Calculated properties

Nd2TeS2 [P-3m1] by r2SCAN+rVV10 => unit cell volume (5 atoms) 143.7 Å³, volume per atom 28.74 Å³